cubic NaSr2TcH6 (Fm-3m, cubic) by r2SCAN => net magnetic moment 0.00 μB per formula unit
Ca2CrN3 (C2/c) by r2SCAN => net magnetic moment 0.00 μB per formula unit
trigonal CrTiNbO6 (P312, trigonal) by r2SCANh => net magnetic moment 0.00 μB per formula unit
tetragonal BaBe4Si3 (P4/mmm, tetragonal) by r2SCAN => net magnetic moment 0.00 μB per formula unit
orthorhombic Cs2SmYS4 (Pmma, orthorhombic) by r2SCAN (remark: 4f moments left out) => net magnetic moment 0.00 μB per formula unit
orthorhombic Bi24V2O41 (P222, orthorhombic) by r2SCAN => net magnetic moment 0.00 μB per formula unit
B2 zirconium cobalt (Pm-3m, cubic) by PBEsol (remark: the magnetic order is undecided) => net magnetic moment 0.25 μB per formula unit
rhombohedral CrNiCo4Al2 (R-3m, rhombohedral) by HSE06 (remark: another spin order may be lower) => net magnetic moment 10.58 μB per formula unit
Sr2MnMoO6 (P21/c) by r2SCAN => net magnetic moment 0.00 μB per formula unit
orthorhombic LiNbSiO5 (Pnma, orthorhombic) by r2SCAN => net magnetic moment 0.00 μB per formula unit
rhombohedral CdZnHf2N4 (R3m, rhombohedral) by r2SCAN+rVV10 => net magnetic moment 0.00 μB per formula unit
LaLuTe3 (Cmcm) by PBE => net magnetic moment 0.00 μB per formula unit
monoclinic Ca4Ir3O10 (P21/c, monoclinic) by r2SCAN (remark: the magnetic order is undecided) => net magnetic moment 1.00 μB per formula unit
hexagonal titanium cobalt antimonide (P-62m, hexagonal) by r2SCAN => net magnetic moment 0.00 μB per formula unit
tetragonal IrCo2NiPt4 (P4/mmm, tetragonal) by PBEsol (remark: another spin order may be lower) => net magnetic moment 4.22 μB per formula unit
tetragonal uranium tetraboride (P4/mbm, tetragonal) by vdW-DF3-opt2 => net magnetic moment 0.00 μB per formula unit